Simulation summary

Calculations on HgSnSr in P6₃mc with PBEsol with spin–orbit coupling yield a superconducting temperature at other mu star (0.10) of 0.00 K and a superconducting temperature at other mu star (0.16) of 0.00 K.

Calculations on TiNiIr in P63/mmc with PBEsol with spin–orbit coupling yield a superconducting temperature at other mu star (0.10) of 0.22 K and a superconducting temperature at other mu star (0.16) of 0.00 K.

With DFT (r2SCAN), we obtain for half-Heusler MgPtSb in F4̄3m a superconducting temperature at other mu star (0.10) of 0.51 K and a superconducting temperature at other mu star (0.16) of 0.00 K.

With DFT (r2SCAN), we obtain for Ni₂P₂Y in I4/mmm a superconducting temperature at other mu star (0.10) of 0.00 K and a superconducting temperature at other mu star (0.16) of 0.00 K.